Computed values

r2SCAN run on Mn5Ga6 [C2/m] finished: elastic shear modulus = 48 GPa, Young's modulus E = 120 GPa
r2SCAN run on tetragonal AsPPd2Sr [I4mm] finished: elastic shear modulus = 46.0 GPa, Young's modulus E = 120 GPa, transverse contraction ratio = 0.30, density = 7.20 g/cm^3, bulk modulus = 99.4 GPa, universal anisotropy factor AU = 0.27
r2SCAN+rVV10 run on hexagonal Ba4Cl2Ge3S9 [P63] finished: elastic shear modulus = 13.1 GPa, Young's modulus E = 34.2 GPa, transverse contraction ratio = 0.30, density = 3.74 g/cm^3, bulk modulus = 28.9 GPa, universal anisotropy factor AU = 0.24
r2SCAN run on hexagonal BaCa3Na3 [P-6m2] finished: elastic shear modulus = 8 GPa, Young's modulus E = 21 GPa
r2SCAN run on TiNiPd2 [Cmcm] finished: elastic shear modulus = 92 GPa, Young's modulus E = 239 GPa
r2SCAN+rVV10 run on orthorhombic Ge2Li8Se7Te [Pmn21] finished: elastic shear modulus = 13 GPa, Young's modulus E = 33 GPa
r2SCAN+rVV10 run on orthorhombic Ag2GeS2Te [Cmc21] finished: elastic shear modulus = 14 GPa, Young's modulus E = 37 GPa
r2SCAN run on rhombohedral Cu2InIrSc4 [R-3m] finished: elastic shear modulus = 42.7 GPa, Young's modulus E = 113 GPa, transverse contraction ratio = 0.32, density = 6.98 g/cm^3, bulk modulus = 103 GPa, universal anisotropy factor AU = 0.51
r2SCAN run on hexagonal AlC5Hf4Ta2 [P63/mmc] finished: elastic shear modulus = 172 GPa, Young's modulus E = 409 GPa
r2SCAN run on orthorhombic B4Cr2Mn2Si [Immm] finished: elastic shear modulus = 173 GPa, Young's modulus E = 426 GPa
r2SCAN run on orthorhombic Ca2IrO4 [Pbca] finished: elastic shear modulus = 43.9 GPa, Young's modulus E = 120 GPa, transverse contraction ratio = 0.36, density = 6.33 g/cm^3, bulk modulus = 138 GPa, universal anisotropy factor AU = 3.8
r2SCAN run on B19 IrW finished: elastic shear modulus = 195 GPa, Young's modulus E = 496 GPa, transverse contraction ratio = 0.27, density = 21 g/cm^3, bulk modulus = 359 GPa, universal anisotropy factor AU = 0.13
r2SCAN run on tetragonal Ir2LaSb2 [P4/nmm] finished: elastic shear modulus = 30.8 GPa, Young's modulus E = 86.2 GPa, transverse contraction ratio = 0.40, density = 11.6 g/cm^3, bulk modulus = 139 GPa
r2SCAN run on hexagonal Ba5Ga5Sb [P-6m2] finished: elastic shear modulus = 22 GPa, Young's modulus E = 55 GPa
r2SCAN run on tetragonal Ag2F8Sr [I422] finished: elastic shear modulus = 11.3 GPa, Young's modulus E = 30.4 GPa, transverse contraction ratio = 0.34, density = 4.31 g/cm^3, bulk modulus = 31.7 GPa, universal anisotropy factor AU = 1.7
r2SCAN+rVV10 run on C16H11CdIN2O [P-1] finished: elastic shear modulus = 5.1 GPa, Young's modulus E = 13.1 GPa, transverse contraction ratio = 0.28, density = 2.20 g/cm^3, bulk modulus = 8.8 GPa, universal anisotropy factor AU = 2.7